- CuAs2O6 [C2/m]: r²SCAN computed minimum direct energy gap 0.92 eV
- Tl4TeBr2 [I-42d]: r²SCAN with spin–orbit coupling magnitude of the valence-band spin splitting 0.00 meV, spin splitting of the conduction band 9 meV
- Na5PuO4 [C2/m]: r²SCAN E_f -1.95 eV atom⁻¹
- NaCuPO4 [P21/c]: r²SCAN shear modulus μ 47.9 GPa, Young modulus 121 GPa, negative ratio of transverse to axial strain 0.27, density 3.93 g cm⁻³, bulk modulus under hydrostatic loading 82.6 GPa, AU 0.47
- magnesium acetylide [P4_2/mnm]: r²SCAN 50th-percentile optical transition energy 7.088 eV
- MnCrSb2O8 [Cmmm], 600 K: r²SCAN+U cubic anharmonic force as a percentage of the harmonic force at classical thermal displacements 19, percent 4-phonon contribution to τ⁻¹ of heat-carrying phonons 7, coherence contribution to lattice thermal conductivity in percent 5
- NH4In4IBr4 [P-4]: r²SCAN+rVV10 atomic volume 23.0 Å³ per atom
- Ni6Pt5Cu [Immm]: r²SCAN ħω_p 5.09 eV, Fermi-surface rms average of vF 3.35 ×10⁵ m/s, bulk resistivity × electron mean free path 8.77 ×10⁻¹⁶ Ω m², ωp,min 4.80 eV, ωp,max 5.40 eV, figure of merit ρλ along the optimal transport axis 8.01 ×10⁻¹⁶ Ω m²
- Nb4CP2 [P-62m]: r²SCAN carbon electric field gradient (Vzz) 0.38 ×10²¹ V/m², C-site field-gradient asymmetry parameter 0.83
- Ni9Al2Te [P4/mmm]: r²SCAN saturation magnetisation μ_0M_s 0.16 T, spin polarization at the Fermi level -38 %
- Ca2BiPdO6 [P21/c]: r²SCAN free-carrier plasma energy without interband screening 2.18 eV, smallest principal value of unscreened ħω_p 2.01 eV, energy of the lowest plasmon mode 0.65 eV, interband threshold energy Eib 0.80 eV, energy width of the transparent range above the plasmon 0.15 eV, opaque-surface solar absorptance α_sol 72 %
- InGa5NPAs4 [Pmm2]: optB88-vdW (remark: doubtful: it includes the strain energy of another functional's geometry) E_f -0.28 eV atom⁻¹
- wurtzite-stannite CZTS: HSE computed E_gap 1.34 eV
- RbDy2CuSe4 [Cmcm]: r²SCAN+rVV10 compression modulus 53 GPa
- holmium oxysulfate [C2/c]: r²SCAN average Bader volume of Ho 13.0 Å^3, average Bader volume of S 3.2 Å^3, average Bader volume of O 12.4 Å^3
- TaNbMoP3 [Amm2], neutral molybdenum on the tantalum site (Mo_Ta), 30-atom simulation cell: r²SCAN mean outward NN displacement Δr around the defect -0.028 angstrom, maximum change in position of a host atom 0.029 angstrom
- MgPtZn [Cmcm]: r²SCAN ρ × λ (worst axis) 15.9 ×10⁻¹⁶ Ω m²
- rubidium lead iodide [Pnma]: r²SCAN+rVV10 and r²SCAN αe 3.69, electron polaron stabilization energy 49 meV, mean longitudinal optical phonon energy 13 meV
- C14H14Br2N4Pb [P2/c]: r²SCAN+rVV10 shifted to the HSE06 gap direct absorption edge (α = 1 μm⁻¹) 2.97 eV, computed absorption edge offset above Eg 0.04 eV, direct absorption edge (α = 10 μm⁻¹) 3.66 eV, α at 589 nm (direct transitions only) 0.00 per μm, maximum theoretical PV efficiency for a 0.5-micrometer-thick absorber (direct absorption only) 3.7 %
- Co3TeI7 [P1]: HSE max abs(m) in Co atomic spheres 2.60 μ_B, max abs(m) in Te atomic spheres 0.14 μ_B
- Na2PdClBr3 [Amm2]: r²SCAN+SOC E_f -1.32 eV atom⁻¹
- Cs2AgCrBr6 [Fm-3m]: HSE max abs(m) in Cr atomic spheres 2.98 μ_B
- Y5RhTe4 [I4/mmm]: r²SCAN+rVV10 NN Y–Rh separation 2.54 angstrom, NN Y–Te separation 3.07 angstrom
- LiMgVF6 [P4_2nm]: r²SCAN+U magnitude of the Mg quadrupole coupling constant 3.34 MHz, highest nuclear quadrupole resonance frequency of magnesium 0.995 MHz, vanadium electric field gradient (Vzz) -9.28 ×10²¹ V/m², V-site field-gradient asymmetry parameter 0.13, magnitude of the V quadrupole coupling constant 11.7 MHz, highest nuclear quadrupole resonance frequency of vanadium 2.50 MHz
- diamond cubic silicon: RPBE ω_max(Γ) with LO-TO splitting 499 cm⁻¹; vs measured: zone-centre LO phonon = 15.53 THz (degenerate LO and TO at zone centre)
- ThNBr [P4/nmm], -1.5% biaxial strain in the (001) plane, other dimensions held: r²SCAN strain energy 6.961 meV atom⁻¹, avg. in-plane stress (+ = tension) -3.416 GPa
- Ba7Zn6Hf4O21 [F-43m]: r²SCAN density 7.00 g cm⁻³, decomposition energy ΔEd (compound minus competing phases) 78 meV atom⁻¹, crystal binding energy relative to isolated atoms 5.66 eV atom⁻¹
- Ca2(O2)Br3 [C2/m]: r²SCAN+rVV10 √⟨u²⟩ per Cartesian component for Ca at 0 K 0.058 angstrom, √⟨u²⟩ per Cartesian component for O at 0 K 0.075 angstrom, √⟨u²⟩ per Cartesian component for Br at 0 K 0.051 angstrom
- TiMnRhSi [F-43m], at 600 K: r²SCAN 50% quantile of the κL-weighted phonon frequency distribution 140 cm⁻¹, 90% quantile of the κL-weighted phonon frequency distribution 278 cm⁻¹
- NaHf2N3 [P-3m1]: LDA atomic volume 12.2 Å³ per atom
- Hf6ZnIn [P4/mmm]: r²SCAN R at λ = 450 nm 55 %, R at λ = 550 nm 62 %, R at λ = 633 nm 63 %, R at λ = 650 nm 62 %
- NbPd4 [I4/m], -1.5% biaxial strain in the (001) plane, other dimensions held: LDA computed E_gap 0.00 eV